DFT results

With r2SCAN, we obtain for Hf3CrCo8 (space group #160) a computed Eg of 0.00 eV.

In the lab, CdSiP2 (chalcopyrite, I-42d) at ambient pressure shows a band gap of 2.2 eV (0 K). Calculations on cadmium silicon phosphide (space group #122) (P = 1 GPa) with GW (G0W0@HSE06) yield a computed Eg of 2.02 eV.

Calculations on Ba3Al(BO3)3 (space group #148) with r2SCAN yield a computed Eg of 5.27 eV.

With TPSS, we obtain for TaNiGa (space group #216) (under biaxial strain of -2% in the (001) plane) a computed Eg of 0.00 eV.

With r2SCAN, we obtain for LaCoGe (space group #129) (NM calculation) a computed Eg of 0.00 eV.

With HSE06, we obtain for TaRu2Al (space group I-4m2) a computed Eg of 0.00 eV.

With BEEF-vdW, we obtain for Ge2MnSe4 (space group #12) (++− spin pattern) a computed Eg of 0.00 eV.

With HISS, we obtain for PtAg6 (space group #139) (in the unit cell of NiAg6) a computed Eg of 0.00 eV.

Experiment gives LiGaO2 (Pna21) a band gap of 5.2 eV. With r2SCAN, we obtain for lithium gallate (space group #141) a computed Eg of 4.15 eV.

In the lab, LuVO4 (I41/amd) shows a band gap of 3.8 eV (single crystal). With GW (G0W0@r²SCAN), we obtain for zircon lutetium orthovanadate a computed Eg of 5.12 eV.

Calculations on C20H30MnN16O4S2 (space group #2) with HSE06 yield a computed Eg of 2.95 eV.

With r²SCANh, we obtain for La8YCu7O24 (space group #221) a computed Eg of 0.45 eV.

Calculations on K3SbS4 (space group Cmc21) with r²SCANh yield a computed Eg of 3.40 eV.

With HSE06, we obtain for ScSn3C3N (space group #6) a computed Eg of 2.35 eV.

With HSE06, we obtain for Pb5Al3F19 phase V a computed Eg of 6.56 eV.

With r2SCAN, we obtain for Ti3TaAl2N2 (space group #164) (ordered P-3m1 structure with 17% unlike-atom pairs) a computed Eg of 0.00 eV.